Task: estimate the r2SCAN + spin-orbit coupling result for LaNi4Pd8 (I4/mmm).
Answer: orbital contribution to the Ni magnetic moment with spins oriented along the c axis 0.062 μB, m_orb(La) for M ∥ a -0.002 μB and m_orb(Ni) for M ∥ a 0.065 μB

Q: What does r2SCAN + spin-orbit coupling give for CrFe2Pt (P4/mmm)?
A: The orbital contribution to the Cr magnetic moment with spins oriented along the c axis is 0.027 μB, the orbital contribution to the Pt magnetic moment with spins oriented along the c axis is 0.048 μB, the m_orb(Cr) for M ∥ a is 0.005 μB and the m_orb(Pt) for M ∥ a is 0.036 μB.

Q: What does r2SCAN + spin-orbit coupling give for LiBaVF6 (C2)?
A: The V orbital moment for magnetization along the b axis is -0.039 μB.

Task: estimate the r2SCAN + spin-orbit coupling result for monoclinic Ag2PbGaF8 (P2/m).
Answer: Ag orbital moment for magnetization along the b axis 0.040 μB and Ag orbital magnetic moment (spin quantization axis along [0.11 0 1]) 0.053 μB

Q: What does r2SCAN + spin-orbit coupling give for monoclinic Li2Cu2TeO6 (C2/m)?
A: The Cu orbital magnetic moment (spin quantization axis along [−0.14 1 −0.13]) is 0.025 μB and the Cu orbital magnetic moment (spin quantization axis along [1 0.06 0.91]) is 0.025 μB.

Q: What does r2SCAN + spin-orbit coupling give for rhombohedral ZnMnF6 (R-3)?
A: The orbital contribution to the Mn magnetic moment with spins oriented along the c axis is -0.019 μB and the m_orb(Mn) for M ∥ a is -0.019 μB.

Q: What does r2SCAN + spin-orbit coupling give for tetragonal NbV2Rh3 (P4/mmm)?
A: The orbital contribution to the V magnetic moment with spins oriented along the c axis is 0.006 μB and the m_orb(V) for M ∥ a is -0.002 μB.

Q: What does r2SCAN + spin-orbit coupling give for tetragonal ScCoRh2C (P4/mmm)?
A: The orbital contribution to the Co magnetic moment with spins oriented along the c axis is 0.037 μB.

Task: estimate the r2SCAN + spin-orbit coupling result for orthorhombic VMn6Al5 (Immm).
Answer: V orbital moment for magnetization along the b axis -0.021 μB and m_orb(V) for M ∥ a -0.020 μB

Task: estimate the r2SCAN + spin-orbit coupling result for rhombohedral YTa2Fe9 (R-3m).
Answer: orbital contribution to the Y magnetic moment with spins oriented along the c axis -0.002 μB, orbital contribution to the Ta magnetic moment with spins oriented along the c axis -0.045 μB and m_orb(Ta) for M ∥ a -0.044 μB

Q: What does r2SCAN + spin-orbit coupling give for NbV2Al2 (C2/m)?
A: The V orbital moment for magnetization along the b axis is -0.009 μB.

Task: estimate the r2SCAN + spin-orbit coupling result for tetragonal VPt6Au (P4/mmm).
Answer: orbital contribution to the V magnetic moment with spins oriented along the c axis 0.070 μB and m_orb(V) for M ∥ a 0.081 μB

Q: What does r2SCAN + spin-orbit coupling give for FeCoRhIr (Pmmm)?
A: The m_orb(Fe) for M ∥ a is 0.056 μB and the m_orb(Co) for M ∥ a is 0.063 μB.

Q: What does r2SCAN + spin-orbit coupling give for orthorhombic CaFe2SiC (Cmcm)?
A: The Fe orbital moment for magnetization along the b axis is 0.055 μB.